DFT results

| Compound | Symmetry | Functional | Remark | Result |
|---|---|---|---|---|
| HfTi3O8 | P-1 | DFT (r2SCAN) | - | mean on-site force constant Φii of Hf 406 N/m; mean on-site force constant Φii of Ti 328 N/m; mean on-site force constant Φii of O 230 N/m |
| Nb3Fe8Al | P3m1, No. 156 | DFT (r2SCAN) | the magnetic order is undecided | net magnetization 1.35 Bohr magnetons per atom |
| HgGeTe | P3m1, No. 156 | HSE06+SOC | - | intrinsic Seebeck coefficient at room temperature -6 uV/K; intrinsic Seebeck coefficient at 600 K -10 uV/K; intrinsic Seebeck coefficient at 900 K -14 uV/K |
| FeB4 (iron tetraboride) | Pnnm, No. 58 | DFT (r2SCAN) | - | longest Fe bond length in the first coordination shell 2.241 Å |
| Er4CuS3 | Pm-3m, No. 221 | DFT (r2SCAN) | - | G 46 GPa; tensile modulus 119 GPa |
| TiAl(101) on SiC(110) (zinc blende structure) | - | r²SCAN+rVV10 with HSE06 band edges | - | n-type Schottky barrier 0.46 eV |
| MnZn15Ge16As24P8 | P1, No. 1 | HSEsol | - | calculated density 5.09 g/cm³; energy above the lowest-energy combination of other phases 5 meV per atom |
| Rh2TaSn | I4/mmm | DFT (r2SCAN) | - | Rh 4d contribution to N(EF) in states per eV per Rh atom 0.69; Ta 5d contribution to N(EF) in states per eV per Ta atom 0.88; Sn 5s contribution to N(EF) in states per eV per Sn atom 0.010; Sn 5p contribution to N(EF) in states per eV per Sn atom 0.29 |